InCd2AgSe4 (I-42m), tin at the indium position, in the growth regime where the defect forms most readily
functional: r²SCAN+rVV10 with HSE06 band edges
formation energy in the +1 charge state with the Fermi level at the valence band maximum: -0.48 eV
formation energy in the 0 charge state with the Fermi level at the valence band maximum: 0.70 eV

rock-salt cadmium(II) oxide, indium at the cadmium position, in the growth regime where the defect forms most readily
functional: r²SCAN with HSE06 band edges
remark: Its formation energy is below zero at every Fermi level, so either the crystal takes up this defect in bulk, or a competing phase that would limit it isn't listed
formation energy in the +1 charge state with the Fermi level at the valence band maximum: -2.14 eV
formation energy in the 0 charge state with the Fermi level at the valence band maximum: -1.25 eV

InMg2PN4 (Pmn21), nitrogen self-interstitial, equilibrated with the crystal's decomposition phases
functional: r²SCAN with HSE06 band edges
formation energy in the +2 charge state with the Fermi level at the valence band maximum: 1.59 eV
formation energy in the +1 charge state with the Fermi level at the valence band maximum: 2.13 eV
formation energy in the 0 charge state with the Fermi level at the valence band maximum: 3.26 eV
formation energy in the -1 charge state with the Fermi level at the valence band maximum: 5.72 eV

Sr2GaGeN (P21/m), Li on Sr's site, site 2e at 0.2 0.25 0.97, in the growth that favours it most
functional: r²SCAN with HSE06 band edges
formation energy in the 0 charge state with the Fermi level at the valence band maximum: 1.43 eV
formation energy in the -1 charge state with the Fermi level at the valence band maximum: 1.43 eV

ordered BeTe0.6Se0.4 (I-4m2), lithium at the beryllium position, at (0, 0, 0) on Wyckoff site 2a, growth optimized to form this defect
functional: r²SCAN with HSE06 band edges
formation energy in the 0 charge state with the Fermi level at the valence band maximum: 1.02 eV
formation energy in the -1 charge state with the Fermi level at the valence band maximum: 1.13 eV

Dy2ZnS4 (Pnma), Zn on S's site, site 8d at 0.17 0.52 0.25, in the growth that favours it most
functional: r²SCAN with HSE06 band edges
remark: further charges may be stable
formation energy in the -2 charge state with the Fermi level at the valence band maximum: 9.77 eV

rock-salt PbSe (Fm-3m), Bi on Pb's site, in the growth that favours it most
functional: r²SCAN+rVV10 with HSE06 band edges
remark: further charges may be stable
formation energy in the +1 charge state with the Fermi level at the valence band maximum: -0.37 eV
formation energy in the 0 charge state with the Fermi level at the valence band maximum: 0.35 eV

spinel tin(IV) nitride (Fd-3m), silicon at the nitrogen position, equilibrated with the crystal's decomposition phases
functional: r²SCAN with HSE06 band edges
remark: further charges may be stable
formation energy in the +3 charge state with the Fermi level at the valence band maximum: 2.10 eV
formation energy in the +2 charge state with the Fermi level at the valence band maximum: 3.67 eV
formation energy in the +1 charge state with the Fermi level at the valence band maximum: 5.27 eV
formation energy in the 0 charge state with the Fermi level at the valence band maximum: 6.90 eV

Al2Si2O7 (C2/c), silicon-site vacancy, in the growth regime where the defect forms most readily
functional: r²SCAN with HSE06 band edges
remark: further charges may be stable
formation energy in the +2 charge state with the Fermi level at the valence band maximum: 4.20 eV
formation energy in the +1 charge state with the Fermi level at the valence band maximum: 5.56 eV
formation energy in the 0 charge state with the Fermi level at the valence band maximum: 7.46 eV
formation energy in the -1 charge state with the Fermi level at the valence band maximum: 10.73 eV
formation energy in the -2 charge state with the Fermi level at the valence band maximum: 13.71 eV
formation energy in the -3 charge state with the Fermi level at the valence band maximum: 17.60 eV

alpha-aluminium oxide, ruthenium at the aluminum position, in the growth regime where the defect forms most readily
functional: r²SCAN with HSE06 band edges
remark: further charges may be stable
formation energy in the +2 charge state with the Fermi level at the valence band maximum: -3.17 eV
formation energy in the 0 charge state with the Fermi level at the valence band maximum: 1.68 eV
formation energy in the -1 charge state with the Fermi level at the valence band maximum: 6.28 eV
formation energy in the -2 charge state with the Fermi level at the valence band maximum: 14.42 eV
formation energy in the -3 charge state with the Fermi level at the valence band maximum: 22.42 eV

alpha-tellurium(IV) oxide, chlorine at the oxygen position, in the growth regime where the defect forms most readily
functional: r²SCAN with HSE06 band edges
formation energy in the +1 charge state with the Fermi level at the valence band maximum: -0.64 eV
formation energy in the 0 charge state with the Fermi level at the valence band maximum: 2.62 eV
formation energy in the -1 charge state with the Fermi level at the valence band maximum: 5.46 eV

marcasite-type ruthenium ditelluride, antimony at the tellurium position, in the growth regime where the defect forms most readily
functional: r²SCAN with HSE06 band edges
remark: further charges may be stable
formation energy in the -1 charge state with the Fermi level at the valence band maximum: 0.59 eV

NaPrSe2O8 (P-1), oxygen-site vacancy, chemical potentials from equilibrium with the compound's decomposition products, position 2i, (x, y, z) = (0.44, 0.41, 0.18)
functional: r²SCAN with HSE06 band edges
remark: further charges may be stable
formation energy in the +1 charge state with the Fermi level at the valence band maximum: -0.83 eV
formation energy in the 0 charge state with the Fermi level at the valence band maximum: 0.55 eV

BiO(IO3) (bismuth oxide iodate) (Pca21), tin at the bismuth position, equilibrated with the crystal's decomposition phases
functional: r²SCAN+rVV10 with HSE06 band edges
remark: further charges may be stable
formation energy in the 0 charge state with the Fermi level at the valence band maximum: 3.25 eV
formation energy in the -1 charge state with the Fermi level at the valence band maximum: 5.52 eV

Ba2MgBi2 (Cmc21), La on Ba's site, site 4a at 0 0.03 0, in the growth that favours it most
functional: r²SCAN+rVV10 with HSE06 band edges
remark: further charges may be stable
formation energy in the +1 charge state with the Fermi level at the valence band maximum: -0.53 eV
formation energy in the 0 charge state with the Fermi level at the valence band maximum: 0.41 eV

AgSrP (P63/mmc), cadmium at the silver position, in the growth regime where the defect forms most readily
functional: r²SCAN with HSE06 band edges
formation energy in the +1 charge state with the Fermi level at the valence band maximum: 0.44 eV
formation energy in the 0 charge state with the Fermi level at the valence band maximum: 1.20 eV

delafossite CuYO2 (R-3m), oxygen-site vacancy, in the growth regime where the defect forms most readily
functional: r²SCAN with HSE06 band edges
remark: further charges may be stable
formation energy in the +2 charge state with the Fermi level at the valence band maximum: 1.57 eV
formation energy in the +1 charge state with the Fermi level at the valence band maximum: 2.58 eV
formation energy in the 0 charge state with the Fermi level at the valence band maximum: 3.97 eV

InScY2S6 (R3), manganese at the scandium position, in the growth regime where the defect forms most readily
functional: r²SCAN with HSE06 band edges
formation energy in the -1 charge state with the Fermi level at the valence band maximum: 1.67 eV

huntite-type holmium aluminium borate, holmium-site vacancy, in the growth regime where the defect forms most readily
functional: r²SCAN with HSE06 band edges
formation energy in the +1 charge state with the Fermi level at the valence band maximum: 4.40 eV
formation energy in the -2 charge state with the Fermi level at the valence band maximum: 8.63 eV
formation energy in the -3 charge state with the Fermi level at the valence band maximum: 11.41 eV

BaLaAuTeSe2 (Cmcm), Te vacancy, in the growth that favours it most
functional: r²SCAN+rVV10 with HSE06 band edges
remark: further charges may be stable
formation energy in the +2 charge state with the Fermi level at the valence band maximum: 1.57 eV
formation energy in the +1 charge state with the Fermi level at the valence band maximum: 2.03 eV
formation energy in the 0 charge state with the Fermi level at the valence band maximum: 1.77 eV

SrWO4 (strontium tungsten oxide) (P4/nbm), oxygen-site vacancy, in the growth regime where the defect forms most readily
functional: r²SCAN with HSE06 band edges
formation energy in the +2 charge state with the Fermi level at the valence band maximum: -4.23 eV
formation energy in the +1 charge state with the Fermi level at the valence band maximum: -1.40 eV
formation energy in the 0 charge state with the Fermi level at the valence band maximum: 2.17 eV
formation energy in the -1 charge state with the Fermi level at the valence band maximum: 7.35 eV

AuSbO3 (C2/m), Te on Sb's site, in equilibrium with the phases into which the crystal would decompose
functional: r²SCAN with HSE06 band edges
remark: further charges may be stable; The perfect crystal gains by a distortion that a defect or a carrier set off in another calculation, so it is probably unstable at 0 K, and these numbers are for the undistorted form
formation energy in the -1 charge state with the Fermi level at the valence band maximum: 1.73 eV

TiGeO4 (P21/c), germanium self-interstitial, in the growth regime where the defect forms most readily
functional: r²SCAN with HSE06 band edges
remark: further charges may be stable
formation energy in the +4 charge state with the Fermi level at the valence band maximum: -7.69 eV
formation energy in the +3 charge state with the Fermi level at the valence band maximum: -4.75 eV

bridgmanite (MgSiO3) (Pnma), interstitial Mg, in the growth that favours it most
functional: r²SCAN with HSE06 band edges
remark: further charges may be stable
formation energy in the +2 charge state with the Fermi level at the valence band maximum: -1.25 eV
formation energy in the +1 charge state with the Fermi level at the valence band maximum: 4.27 eV